{"formula": "NiAg₂Zn₅", "sg": "I4/mmm", "xc": "MACE-MPA-0 (machine-learned potential)", "remark": "doubtful: it relaxed to a cell whose proportions differ from the given one's by over 8%", "conventional cell volume [Å³]": 234.5, "number of formula units Z": 2, "volume per atom [Å³]": 14.66}
{"formula": "Y₂Pd₂Pb", "sg": "P4/mbm", "xc": "PET-OMat-S (machine-learned potential)", "conventional cell volume (Z = 2) [Å³]": 228.6, "volume per atom [Å³]": 22.86}
{"formula": "PbBr₂", "sg": "P3̄m1", "xc": "rVV10", "conventional cell volume (Z = 1) [Å³]": 106.2, "volume per atom [Å³]": 35.40}
{"formula": "La₂PdGe", "sg": "Amm2", "xc": "DFT (r2SCAN)", "conventional cell volume (Z = 2) [Å³]": 214.4, "volume per atom [Å³]": 26.80}
{"formula": "Sc₃CoAg₂", "sg": "Cmmm", "xc": "SevenNet-l3i5 (machine-learned potential)", "conventional cell volume (24 atoms) [Å³]": 449.6}
{"formula": "ScSi₂", "sg": "Cmcm", "xc": "MS-PBEl", "conventional cell volume [Å³]": 203.6, "number of formula units Z": 4, "volume per atom [Å³]": 16.97}
{"formula": "Ba2Pt2Ag", "sg": "Immm", "xc": "DFT (r2SCAN)", "conventional cell volume [Å³]": 263.4, "number of formula units Z": 2}
{"formula": "wurtzite GaAs", "xc": "DFT (PBEsol)", "conventional cell volume (4 atoms) [Å³]": 92.05, "volume per atom [Å³]": 23.01}
{"formula": "MgHg₃Te₄", "sg": "P4̄3m", "xc": "r²SCAN+rVV10", "conventional cell volume (8 atoms) [Å³]": 275.1}
{"formula": "Zr₄TiN₅", "sg": "I4/m", "xc": "DFT (r2SCAN)", "conventional cell volume (20 atoms) [Å³]": 232.2}
{"formula": "Mg4Sn3GeAs8", "sg": "P1", "xc": "DFT (PBEsol)", "conventional cell volume [Å³]": 428.8, "number of formula units Z": 1}
{"formula": "SrCaZnN₂", "sg": "I4mm", "xc": "DFT (r2SCAN)", "conventional cell volume (Z = 2) [Å³]": 176.9}